Computed values

## YFe₃ [R-3m]
MACE-MPA-0 (machine-learned potential) results
unit cell volume (hexagonal axes, Z = 9): 560.0 Å³

## MnCo₂Sn₃ [Cmmm]
SevenNet-l3i5 (machine-learned potential) results
unit cell volume: 214.0 Å³
number of atoms in the cell: 12

## double perovskite Ca₂AlTaO₆
r2SCAN0 results
unit cell volume (Z = 2): 218.2 Å³

## La₃Lu₂Al₃O₁₂ [Ia-3d]
r2SCAN results
unit cell volume (Z = 8): 2147 Å³

## TiSiC₂ [P3m1]
PET-OMat-S (machine-learned potential) results
unit cell volume (12 atoms): 137.2 Å³
volume per atom: 11.43 Å³

## antiperovskite Sr3PbO [Pm-3m]
MACE-MPA-0 (machine-learned potential) results
unit cell volume (Z = 1): 139.8 Å³

## Mg₂InAl₃O₈ [R-3m]
SevenNet-l3i5 (machine-learned potential) results
unit cell volume (hexagonal axes): 446.0 Å³
number of atoms in the cell: 42

## GaAlO₃ [I4/mcm]
SCAN results
unit cell volume: 186.2 Å³
number of formula units Z: 4

## beta-plumbous fluoride
PBE results
unit cell volume (Z = 4): 215.2 Å³

## SmPO4 [P21/c]
HSE06 results
unit cell volume (Z = 4): 286.1 Å³

## AgTlBr₂Cl₂ [Cm]
HSE06+D3 results
unit cell volume: 338.3 Å³
number of formula units Z: 2

## Mn₇Ni [Pmmm]
PBEsol results
remark: doubtful
unit cell volume (8 atoms): 84.33 Å³
volume per atom: 10.54 Å³

## YInAlAs₃ [I4mm]
PBE results
unit cell volume: 274.2 Å³
number of atoms in the cell: 12

## Rh₂H₃ [P-4m2]
r2SCAN results
unit cell volume (5 atoms): 37.80 Å³

## Hf₂VSSe₅ [P3m1]
rVV10 results
unit cell volume (9 atoms): 213.4 Å³
volume per atom: 23.71 Å³

## Ta₄Pd [Fmmm]
EAM (force field) results
remark: doubtful: it relaxed to a cell whose proportions differ from the given one's by over 8%
unit cell volume (Z = 4): 354.4 Å³